Simulation summary

* Cu11P3 (space group Amm2, No. 38): r2SCAN energy above hull 94 meV/atom, cohesive energy 3.77 eV/atom, states at Fermi level 0.16 per eV per atom, unenhanced Sommerfeld coefficient 5.2 mJ/(mol K²), density 7.98 g/cm³
* InTa7O19 (space group P-6c2, No. 188): r2SCAN isochoric heat capacity (50 K) 89 J/(mol K), isochoric heat capacity (100 K) 221 J/(mol K), isochoric heat capacity (200 K) 405 J/(mol K), isochoric heat capacity (298 K) 505 J/(mol K), isochoric heat capacity (600 K) 618 J/(mol K), isochoric heat capacity (1000 K) 651 J/(mol K)
* Ag2Zn5 (space group C2/m, No. 12): r2SCAN energy above hull 34 meV/atom, cohesive energy 1.88 eV/atom, states at Fermi level 0.20 per eV per atom, unenhanced Sommerfeld coefficient 3.36 mJ/(mol K²), density 8.66 g/cm³
* thulium(III) telluride (Tm2Te3) (space group Fddd, No. 70): r2SCAN+rVV10, harmonic top of the phonon spectrum by r2SCAN 172 cm⁻¹, vibrational entropy at 298 K by r2SCAN 226.5 J/(mol K), most imaginary phonon (negative, or 0 if there is none) by r2SCAN 0 cm⁻¹, root-mean-square displacement of Te along one axis at 0 K by r2SCAN 0.0388 Å, mean frequency of Te's vibrations by r2SCAN 105 cm⁻¹, mean force constant of Te by r2SCAN 92 N/m
* CsCl-type CoGa: r2SCAN mean linear thermal expansion coefficient at 300 K 11.31 10⁻⁶/K, mean Grüneisen parameter at 300 K 2.023, heat capacity at constant pressure at 300 K 47.78 J/(mol K), entropy at 298.15 K 56.96 J/(mol K)
* Sr5Si2As6 (space group Pbam): r2SCAN+rVV10 energy above hull 70 meV/atom, cohesive energy 3.94 eV/atom, states at Fermi level 0.018 per eV per atom, unenhanced Sommerfeld coefficient 0.5 mJ/(mol K²), density 4.50 g/cm³
* Y2CoB10 (space group Pbam, No. 55): r2SCAN energy above hull 0.0 meV/atom, cohesive energy 6.33 eV/atom, states at Fermi level 0.18 per eV per atom, unenhanced Sommerfeld coefficient 5.6 mJ/(mol K²), density 4.53 g/cm³
* CsPr2Ag3Te5 (space group Cmcm, No. 63): r2SCAN+rVV10 vibrational entropy (50 K) 113 J/(mol K), vibrational entropy (100 K) 255 J/(mol K), vibrational entropy (200 K) 431 J/(mol K), vibrational entropy (298 K) 538 J/(mol K), vibrational entropy (600 K) 727 J/(mol K), vibrational entropy (1000 K) 867 J/(mol K)